Simulation summary

CoInTiSe3 (P21/m) / DFT-r2SCAN / shortest Co–Se distance: 2.36 angstrom / shortest Ti–Se distance: 2.51 angstrom / shortest In–Se distance: 2.99 angstrom
francium copper vanadium fluoride FrCuVF6 (Imma) / DFT-HSE06 / calculated bandgap energy: 2.78 eV
TlGaUCl$_6$ (P-31c, no. 163) / r2SCAN+U / average QTAIM atomic volume of Tl: 34.4 Å³ / average QTAIM atomic volume of Ga: 24.4 Å³ / average QTAIM atomic volume of U: 19.2 Å³ / average QTAIM atomic volume of Cl: 35.7 Å³
Zr$_6$ZnGa (Pm-3, no. 200) / DFT-r2SCAN / number of electrons in occupied 4p states per Ga atom: 2.5 / occupied Ga 4p band centre relative to E$_F$: -2.36 eV
GaGeF5 (Immm) / DFT-r2SCAN / m$_e$* along a: 0.58 mₑ / m$_e$* along b: 0.70 mₑ / electron effective mass along the c axis: 2.0 mₑ
LiNbOsAl (F-43m, no. 216) / DFT-r2SCAN / average Bader charge of Li: 0.82 e / average Bader charge of Nb: 0.98 e / average Bader charge of Os: -3.36 e / average Bader charge of Al: 1.56 e
Gd$_2$GeO$_5$ (Pnma, no. 62), (001) facet, O termination above Gd / DFT-r2SCAN / magnetization integrated within the sphere around each topmost Gd atom: 6.80 μB
ordered Sr$_{0.5}$Ca$_{0.5}$Se (P4/nmm, no. 129), substitutional Tm impurity at the Ca site (TmCa) / r2SCAN+rVV10 with HSE06 band edges (remark: further charges may be stable; 4f levels left out) / (+/0) charge transition level above the VBM: 2.95 eV / (+/0) charge transition level below the CBM: 0.04 eV
Li$_4$GdTcO$_6$ (C2, no. 5) / r2SCAN shifted to the HSE06 gap / calculated absorption threshold measured from the band-gap energy: 0.04 eV / energy at which direct absorption first reaches 10 per micrometre: 2.03 eV / η$_{max}$ of an ideal 0.5 μm thick solar cell (direct transitions only): 11.8 %
MgTiMoO$_6$ (P4$_2$nm, no. 102) / DFT-HSE06 / calculated E$_g$ (direct): 2.60 eV / calculated E$_g$ (with SOC): 2.59 eV
AuPa(PO4)2 (C2/m) / DFT-r2SCAN / hole effective mass along the b axis: 11 mₑ / hole eff. mass (19° from [101]): 50 mₑ
monocalcium aluminate (P2$_1$/m, no. 11), substitutional La impurity at the Ca site (LaCa), growth conditions most conducive to defect formation / r2SCAN with HSE06 band edges (remark: further charges may be stable) / defect formation energy at mid-gap: 0.04 eV
Zr8P3S9 (R-3m) / r2SCAN+rVV10 / volumetric mass density: 4.41 g/cc / E$_{coh}$: 6.01 eV atom⁻¹ / electronic density of states at the Fermi level N(E$_F$): 0.473 per eV per atom
magnesium plumbide (Fm-3m, no. 225) / BLYP / shear modulus of a randomly oriented polycrystal: 21.3 GPa / polycrystalline Young's modulus E: 51.7 GPa / polycrystalline Poisson's ratio ν: 0.212 / c$_{11}$: 53.2 GPa / c$_{12}$: 18.3 GPa / c$_{13}$: 18.3 GPa; vs experiment: shear modulus 28.4 GPa (Voigt average from measured stiffnesses), Young's modulus 68.2 GPa, Poisson's ratio 0.21, C11 71.7 GPa, C12 22.1 GPa
Tl$_3$Fe$_2$PaO$_6$ (P-3m1, no. 164) / r2SCAN+U / shortest Fe–O distance: 1.86 angstrom / shortest Pa–O distance: 2.18 angstrom / shortest Tl–O distance: 2.85 angstrom / shortest Tl–Fe distance: 3.05 angstrom
film of monoclinic ZrS$_3$ (001) on trigonal Se (10-10) / r2SCAN+rVV10 / work per unit area to separate the interface into two free surfaces: 0.26 J/m^2 / minimum atom–atom distance between film and substrate: 3.37 angstrom / interface dipole potential: -0.09 eV
Ga(NO2)(NO3)4 (I-4) / DFT-HSE06 / calculated bandgap energy: 3.83 eV
h-boron nitride / r2SCAN+rVV10 / convex hull distance ΔE$_{hull}$: 0.0 meV atom⁻¹ / E$_{coh}$: 6.96 eV atom⁻¹ / volumetric mass density: 2.31 g/cc; vs experiment: cohesive energy 6.6 eV per atom (hexagonal), density 2.25 g/cm³ (hexagonal, theoretical)
Mn$_3$Pd (R-3m, no. 166) / DFT-r2SCAN / enthalpy of formation: -0.25 eV atom⁻¹
TiSi$_2$ (010) [Fddd] deposited on trigonal La$_2$O$_2$Se (0001), fit 3 / r2SCAN+rVV10 with HSE06 band edges (remark: this method failed a lab check: a barrier's change between two metals on one substrate) / electron barrier height: 0.929 eV / hole barrier height: 2.33 eV
CsAgZnCl$_5$ (C2/c, no. 15) / r2SCAN+rVV10 / convex hull distance ΔE$_{hull}$: 59 meV atom⁻¹ / E$_{coh}$: 2.88 eV atom⁻¹ / volumetric mass density: 3.49 g/cc
SnMo$_2$S$_2$Se$_4$ (P3m1, no. 156) / r2SCAN+rVV10 / mean atomic volume: 21.4 Å3/atom
KCaMnCl5 (C2/c) / r2SCAN+U+rVV10 / convex hull distance ΔE$_{hull}$: 55 meV atom⁻¹ / volumetric mass density: 2.23 g/cc
NbZn$_3$Al$_3$ (R-3m, no. 166) / DFT-r2SCAN / average imaginary part of the interband relative permittivity (800–2500 nm): 21